AgBi$_2$CuO$_2$S$_2$ (space group No. 115) was studied in DFT (r2SCAN), where its largest purely electronic Pockels coefficient r$_{el}$ equals 0.42 pm/V.

Ge$_2$Ta$_2$O$_7$ (space group No. 36) was studied in DFT (r2SCAN), where its largest purely electronic Pockels coefficient r$_{el}$ equals 0.80 pm/V.